First-principles data

We ran PBE on Ba₂ZnCdO₂Se₂ (No. 6) and found that its volume of the conventional unit cell is 386.1 Å³, its number of atoms in the cell is 16 and its volume per atom is 24.13 Å³.
We ran r²SCAN on Zr₃O (No. 182) and found that its unit-cell volume is 143.4 Å³, its number of formula units Z is 2 and its volume per atom is 17.92 Å³.
When Zr2CO (R-3m) is calculated with r²SCAN, the unit cell volume (hexagonal axes) is 151.9 Å³ and the number of atoms in the cell is 12.
We ran r²SCAN+U+rVV10 on CsNiRuCl₆ (No. 149) and found that its unit cell volume is 257.4 Å³, its number of atoms in the cell is 9 and its volume per atom is 28.60 Å³.
We ran PBE+D3(BJ) on W₃ZrSSe₇ (No. 156) and found that its conventional cell volume (12 atoms) is 245.8 Å³.
We ran PBE on α-Zr (P63/mmc) and found that its conventional cell volume (2 atoms) is 46.54 Å³.
When Mg2TaO4 (C2221) is calculated with r²SCAN, the unit cell volume (56 atoms) is 632.2 Å³ and the volume per atom is 11.29 Å³.
When Hf₃Al₂B₄ (No. 155) is calculated with PET-OMat-S (machine-learned potential), the unit cell volume (hexagonal axes, Z = 3) is 338.2 Å³.
When Cu₂CdSiS₂Se₂ (No. 42) is calculated with r²SCAN, the unit-cell volume is 661.6 Å³ and the number of formula units Z is 4.
We ran r²SCAN on Ca₂RhCuN (No. 123) and found that its volume of the conventional unit cell (5 atoms) is 92.50 Å³ and its volume per atom is 18.50 Å³.
When MgCuPtAl (No. 216) is calculated with PET-OMat-S (machine-learned potential), the unit cell volume is 235.0 Å³ and the number of atoms in the cell is 16.
When Nb₃CoMo₄ (No. 123) is calculated with r²SCAN, the unit cell volume is 127.6 Å³, the number of atoms in the cell is 8 and the volume per atom is 15.95 Å³.
We ran optB86b-vdW on BiHgOSeF (No. 129) and found that its unit cell volume is 205.7 Å³ and its number of atoms in the cell is 10.
When Be₂GaN₂Cl (No. 187) is calculated with PBE, the conventional cell volume is 60.80 Å³, the number of atoms in the cell is 6 and the volume per atom is 10.13 Å³.
When rock salt YBi (No. 225) is calculated with r²SCAN+rVV10, the unit cell volume (8 atoms) is 249.2 Å³.
When Al₃As₂P (No. 36) is calculated with SevenNet-l3i5 (machine-learned potential), the conventional cell volume is 539.5 Å³ and the number of atoms in the cell is 24.